Ca(NH₂)Br in Imma
functional: r2SCAN
conventional cell volume (Z = 4): 344.2 Å³

claudetite I (arsenic(III) oxide)
functional: r²SCAN+rVV10
unit-cell volume: 306.2 Å³
number of atoms in the cell: 20
volume per atom: 15.31 Å³

LuRhH₆ in R3̄m
functional: PET-OMat-S (machine-learned potential)
unit cell volume (hexagonal axes, 24 atoms): 189.3 Å³

LiLa₂CuO₂S₂ in P4̄m2
functional: SevenNet-l3i5 (machine-learned potential)
conventional cell volume: 137.8 Å³
number of formula units Z: 1
volume per atom: 17.23 Å³

Cr₃PtAu₄ in Cmmm
functional: PET-OMat-S (machine-learned potential)
remark: not the ground state
unit cell volume: 267.6 Å³
number of formula units Z: 2

Sc₆C in P3̄1m
functional: r2SCAN
unit cell volume (7 atoms): 156.5 Å³

Co₃Te₈ in R3̄
functional: r2SCAN
conventional cell volume (hexagonal axes): 775.5 Å³
number of formula units Z: 3

CN in Pnnm
functional: r2SCAN
unit cell volume: 49.20 Å³
number of formula units Z: 4

CsRbAu in Pnma
functional: r2SCAN
cell volume V (12 atoms): 557.0 Å³

CaMg₃Te₈ in R3̄
functional: PBEsol
unit cell volume (hexagonal axes, Z = 3): 1077 Å³

Er5Ga3 in P63/mcm
functional: r2SCAN
cell volume (16 atoms): 402.4 Å³

MnIrB in P-62m
functional: r2SCAN
unit cell volume (Z = 3): 102.7 Å³
volume per atom: 11.41 Å³

Ru₂CoNi₃ in P3m1
functional: PET-OMat-S (machine-learned potential)
volume of the conventional unit cell: 72.33 Å³
number of formula units Z: 1
volume per atom: 12.05 Å³

TaCo₂B₄ in Immm
functional: HSE06
cell volume V: 115.4 Å³
number of atoms in the cell: 14
volume per atom: 8.246 Å³

SnGeSi₄ in I4̄m2
functional: r2SCAN
volume of the unit cell (Z = 2): 272.1 Å³
volume per atom: 22.68 Å³

MgTlGe in P6₃mc
functional: PW91
volume of the conventional unit cell: 158.7 Å³
number of atoms in the cell: 6

Rb2IBrF2 in Cmcm
functional: N12
cell volume V (Z = 4): 692.3 Å³

half-Heusler HfNiSi
functional: LDA
conventional cell volume: 183.2 Å³
number of atoms in the cell: 12
volume per atom: 15.27 Å³

Nb₆PtAl in Pm3̄
functional: PET-OMat-S (machine-learned potential)
volume of the unit cell: 141.3 Å³
number of atoms in the cell: 8
volume per atom: 17.66 Å³

ScPb₂TaO₆ in Amm2
functional: r²SCAN+rVV10
volume of the unit cell (Z = 2): 272.6 Å³

Ti₅MoPt₂ in I4/mmm
functional: r2SCAN
unit cell volume: 254.2 Å³
number of formula units Z: 2

BeAl₆O₁₀ (beryllium hexaaluminate) in P2₁/c
functional: LDA
cell volume V (136 atoms): 1152 Å³

ZrTi4N5 in I4/m
functional: PBEsol
volume of the conventional unit cell: 197.4 Å³
number of formula units Z: 2
volume per atom: 9.869 Å³

ZrSn₂PtTe₈ in C2/m
functional: r2SCAN
volume of the conventional unit cell: 781.6 Å³
number of atoms in the cell: 24

α-tin in Fd3̄m
functional: PET-MAD-S 1.6 (machine-learned potential)
cell volume (8 atoms): 285.0 Å³

CeTeH in P6₃/mmc
functional: LDA
unit cell volume: 119.5 Å³
number of atoms in the cell: 6

AuScSe₂ in P3m1
functional: PBEsol
unit-cell volume: 97.88 Å³
number of formula units Z: 1

Ta₂O₅ (tantala) in Pmm2
functional: MACE-MPA-0 (machine-learned potential)
remark: doubtful
volume of the conventional unit cell: 178.9 Å³
number of formula units Z: 2

hexagonal ReB2 in P63/mmc
functional: MACE-MPA-0 (machine-learned potential)
unit cell volume: 55.55 Å³
number of formula units Z: 2

Hg₄S₃Te in Pmn2₁
functional: r2SCAN
volume of the unit cell: 453.2 Å³
number of formula units Z: 2

HfSn₅Se₁₂ in C2
functional: r2SCAN
unit cell volume (Z = 2): 1276 Å³

BaSr₂Fe₂O₆ in I4/mmm
functional: PET-OMat-S (machine-learned potential)
remark: not the ground state
unit cell volume: 333.1 Å³
number of formula units Z: 2